Calculated properties

With r2SCAN, we obtain for La8Ge5Te in #82 a formation energy of -1.07 eV/atom.
Calculations on Sn4CuPd2 in #166 with r2SCAN yield a formation energy of -0.26 eV/atom.
With r2SCAN, we obtain for Y4AuC2S in P-6m2 a formation energy of -1.07 eV/atom.
Calculations on C15 Rh2La in #227 with BEEF-vdW, with its ensemble's spread yield a formation energy of -0.72 eV/atom.
With r2SCAN, we obtain for ZnInMg2Sr in #107 a formation energy of -0.27 eV/atom.
With r²SCAN+rVV10, we obtain for chalcopyrite copper aluminum diselenide in #122 a formation energy of -0.74 eV/atom.
With SCAN, we obtain for InAlBAs3 in Pmn21 (remark: doubtful: it includes the strain energy of another functional's geometry) a formation energy of -0.16 eV/atom.
Calculations on Zn2SiAs3 in Cm with HSE06 (remark: doubtful: it includes the strain energy of another functional's geometry) yield a formation energy of -0.20 eV/atom.